According to optB88-vdW, cubic CoO (Fm-3m) has a unit cell volume (8 atoms) of 73.36 Å³.
At the r2SCAN level, ZnCuPdLa (R3m) shows a unit cell volume (hexagonal axes) of 240.6 Å³ and a number of atoms in the cell of 12.
According to r2SCAN, ZrHf2C2 (C2/m) has a unit cell volume of 304.0 Å³ and a number of formula units Z of 4.
At the HSE06 level, HfY2MgO6 (R-3) shows a unit cell volume (hexagonal axes, 30 atoms) of 375.4 Å³.
At the PBEsol level, Ag2CaSrF8 (I422) shows a unit cell volume of 347.0 Å³ and a number of atoms in the cell of 24.
According to r2SCAN, TaLi7O6 (R3) has a unit cell volume (hexagonal axes, 42 atoms) of 383.9 Å³.
At the r2SCAN level, NiTiGe (P-62m) shows a unit cell volume of 123.5 Å³ and a number of atoms in the cell of 9.
At the PET-OMat-S (machine-learned potential) level, BiCs3SbBr9 (P3m1) shows a unit cell volume of 584.5 Å³ and a number of atoms in the cell of 14.